Computed values

| Compound | Symmetry | Method | Result |
|---|---|---|---|
| PdAg5 | P2/m | MACE-MPA-0 (machine-learned potential) | unit-cell volume 104.9 Å³; number of atoms in the cell 6; volume per atom 17.48 Å³ |
| cubic MgZr3 | Pm-3m | EAM (force field) | conventional cell volume 90.07 Å³; number of atoms in the cell 4 |
| Ag2Sn2Te3 | P21/c | r²SCAN+rVV10 | volume of the unit cell 405.3 Å³; number of formula units Z 2 |
| hexagonal Ru4Ir3 | P63/m | DFT-r2SCAN | conventional cell volume 193.2 Å³; number of atoms in the cell 14; volume per atom 13.80 Å³ |
| cubic BaSrAgBi | F-43m | PET-OMat-S (machine-learned potential) | unit cell volume 573.6 Å³; number of formula units Z 4 |
| rhombohedral ordered Mg0.25Cd0.5Zn0.25O | R3m | vdW-DF3-opt1 | unit cell volume (hexagonal axes) 332.5 Å³; number of atoms in the cell 24 |
| rhombohedral Hg6SSe5 | R3 | DFT-r2SCAN | cell volume (hexagonal axes, 36 atoms) 1042 Å³; volume per atom 28.95 Å³ |
| Mo2AlRh | Pmm2 | DFT-r2SCAN | unit cell volume (Z = 1) 59.38 Å³ |
| OsSb2 | Pnnm | DFT-PBE | unit cell volume (6 atoms) 132.2 Å³ |
| rhombohedral NiAg2Mn2O6 | R3 | DFT-HSE06 | unit-cell volume (hexagonal axes, 33 atoms) 380.2 Å³ |
| tetragonal HfRhPtZn | I-4m2 | DFT-PBEsol | cell volume V (Z = 2) 122.4 Å³ |
| tetragonal Sr4SbBiO | I4mm | DFT-PBEsol | unit-cell volume (Z = 2) 425.4 Å³ |